First-principles data

We ran r²SCAN on Ti6PtAl2 in P-62m and found that its shear modulus μ is 67.5 GPa, its Young's modulus is 173 GPa, its Poisson ratio is 0.28, its density ρ is 5.89 g/cm^3, its B is 132 GPa and its universal anisotropy index A^U is 0.09.